Calculated properties

- Sb5Sn (R32): DFT (LDA) unit cell volume (hexagonal axes) 486.1 Å³, number of formula units Z 3
- tetragonal ZnCu$_2$ intermetallic (I4/mmm): PET-OMat-S (machine-learned potential) unit cell volume (Z = 2) 75.37 Å³
- cubic PtHg$_4$ intermetallic (Im-3m): DFT (r2SCAN) unit cell volume (Z = 2) 247.6 Å³
- tetragonal CsAlI$_4$ (cesium aluminum iodide) (I-4): r²SCAN+rVV10 unit cell volume (12 atoms) 520.9 Å³
- tetragonal NbZn intermetallic (P4/mmm): OFR2 unit cell volume (2 atoms) 31.18 Å³
- lithium strontium manganese hydride LiSr2MnH6 (P-3m1, #164): r²SCAN+rVV10 unit cell volume 311.1 Å³, number of formula units Z 3
- tetragonal TiRhAl$_2$ intermetallic (P4/mmm): DFT-PBEsol unit cell volume (4 atoms) 58.21 Å³
- rhombohedral Pb$_5$S$_3$Se$_2$ (R-3m): BEEF-vdW unit cell volume (hexagonal axes) 869.5 Å³, number of formula units Z 3, volume per atom 28.98 Å³
- Pb2MgSeTe2 (I4/mmm): DFT (LDA) unit cell volume (12 atoms) 347.6 Å³
- monoclinic GaInAt$_6$ (C2): HSE06+D3(BJ) unit cell volume 610.8 Å³, number of formula units Z 2, volume per atom 38.18 Å³
- InGa3Al2N6 (P3m1): DFT-PBE unit cell volume 144.6 Å³, number of atoms in the cell 12
- trigonal HfSiC$_2$ (P3m1): DFT-PBE unit cell volume (Z = 1) 52.80 Å³, volume per atom 13.20 Å³
- monoclinic Ga$_3$AlO$_6$ (gallium aluminum oxide) (Cm): MACE-MPA-0 (machine-learned potential) unit cell volume 210.8 Å³, number of atoms in the cell 20
- Pt7Cu (Fm-3m): DFT-PBEsol unit cell volume (Z = 4) 467.9 Å³
- rhombohedral Pd$_6$Se (palladium selenide) (R-3m): SevenNet-0 (machine-learned potential) unit cell volume (hexagonal axes) 334.3 Å³, number of atoms in the cell 21, volume per atom 15.92 Å³
- tetragonal YCoC (yttrium cobalt carbide) (P4$_2$/mmc): r²SCAN+rVV10 unit cell volume 90.90 Å³, number of formula units Z 2, volume per atom 15.15 Å³